Computed values

formula  symmetry  system  functional  result
AgCu3In4Te8  P1  electrons  HSE06 with spin–orbit coupling  Seebeck coefficient at 300 K and a carrier concentration of 1e+18 cm⁻³ -178 μV K⁻¹; Seebeck coefficient at 300 K and a carrier concentration of 1e+19 cm⁻³ -58 μV K⁻¹; Seebeck coefficient at 300 K and a carrier concentration of 1e+20 cm⁻³ -49 μV K⁻¹
Ba2SrReO6  R-3  -  r²SCAN  mean atomic volume 15.7 Å^3/atom